| Formula | Space group | Method | Remark | M_tot per f.u. [μB] |
|---|---|---|---|---|
| Cs4SO4Te | Pmc21, no. 26 | DFT-HSE06 | - | 0.00 |
| CaRh6GeAs3 | P-6m2 | DFT-r2SCAN | - | 0.00 |
| Au4Cr | I4/m, no. 87 | DFT-PBEsol | not the ground state | 3.61 |
| SrFe2As2O8 | R-3 | DFT-r2SCAN | another spin order may be lower | 8.00 |
| Sn7Ga16GeO40 | Pmm2, no. 25 | r²SCANh | - | 0.00 |
| Ni3La3Sb4 | I-43d, no. 220 | DFT-r2SCAN | - | 0.00 |
| MnRb2ICl3 | I4mm, no. 107 | r²SCAN+U | - | 0.00 |
| Fe4ZnBa4O11 | I-4, no. 82 | r²SCAN+U | - | 0.00 |
| CeNaCs2F6 | R-3m, no. 166 | r²SCAN+U | the magnetic order is undecided | 1.0 |
| BiIn2As | P-4m2, no. 115 | r²SCAN+rVV10 | - | 0.00 |
| ReMoS3Se | P3m1, no. 156 | PBE+D3(BJ) | - | 0.27 |
| Mo2NaO4 | P-1, no. 2 | r²SCAN+rVV10 | - | 0.00 |
| Ni3ZnPtFe5 | P4mm, no. 99 | DFT-PBEsol | another spin order may be lower | 14.85 |
| NbInO4 | P2/c, no. 13 | DFT-r2SCAN | - | 0.00 |
| rhombohedral MoS2 | - | r²SCAN+D4 | - | 0.00 |
| Al2Se3 | P2/m, no. 10 | r²SCAN+rVV10 | - | 0.00 |
| V2Pb3O8Cl2 | P2/c, no. 13 | r²SCAN+rVV10 | - | 0.00 |
| Hf3Sc4O12 | P1, no. 1 | DFT-r2SCAN | - | 0.00 |
| VZnAgF6 | P-31c, no. 163 | PBE+U | another spin order may be lower | 2.00 |
| Mn3Sn | Pm-3m | DFT-PBEsol | not the ground state | 6.01 |
| Cu3Ti | Pm-3m, no. 221 | TPSS | - | 1.16 |
| GaNaH4 | I41/a, no. 88 | DFT-r2SCAN | - | 0.00 |
| Zr3YN4 | Pm-3m, no. 221 | DFT-r2SCAN | - | 0.00 |
| Rh3Th2Si5 | Ibam, no. 72 | DFT-r2SCAN | the magnetic order is undecided | 0.08 |
| ZrTi2Si6 | Cmcm | DFT-r2SCAN | - | 0.00 |
| NbMnMg2N4 | P2/m, no. 10 | DFT-r2SCAN | - | 3.69 |
| NbTaLu2O8 | P2, no. 3 | DFT-r2SCAN | - | 0.00 |
| rutile MnO2 | - | DFT-PBE | - | 0.00 |
| CaRuO5 | P-1 | DFT-r2SCAN | - | 0.00 |
| Ta2ZrUN4 | P-3m1, no. 164 | DFT-r2SCAN | - | 2.01 |
| Sn2S3 | P-3m1, no. 164 | rev-vdW-DF2 | - | 0.00 |
| Ru2VZr | P4/mmm, no. 123 | HISS | another spin order may be lower | 1.19 |